| compound | space group | system | functional | result |
|---|---|---|---|---|
| MgFe4Sn6 | I-42m | (100) surface, 9.8 Å film | HISS | work function 4.24 eV |
| nowackiite (As₄Cu₆S₁₂Zn₃) | - | (11-20) surface, top layer CuS, then CuS and S, from the bulk band edges | DFT-HSE06 | surface ionization energy 5.62 eV |